Computed values

PBE run on rhombohedral MgHfO3 in #155 finished: volume of the conventional unit cell (hexagonal axes, 30 atoms) = 355.8 Å³, volume per atom = 11.86 Å³